Calculated properties

Crystal  Symmetry  System  Theory  Result
La2Pd6Al  R-3m, rhombohedral  -  DFT (r2SCAN)  volume-normalised absorption cross-section of a small spherical particle in water over 400–700 nm 14 μm²/μm³; volume-normalised absorption cross-section of a small spherical particle in water over 700–1350 nm 6.4 μm²/μm³
TiTa13C7  P3  (11-21) surface  DFT (r2SCAN)  surface energy per unit area 3.1 J/m^2
Cu2TeSeS2  Cmc21, orthorhombic  -  DFT (r2SCAN)  density of states effective mass for electrons 3.5 mₑ; effective density of states at the conduction band edge at 300 K 1.6e+20 cm^-3; energy separation to the next conduction band 0.02 eV; effective mass of holes 0.91 mₑ; mdh* 1.0 mₑ; effective density of states for holes at T = 300 K 2.6e+19 cm^-3
RbAuS2 (101)  P4/mbm, tetragonal  d_slab = 14.5 Å  optB88-vdW  conduction band minimum below the vacuum level 3.4 eV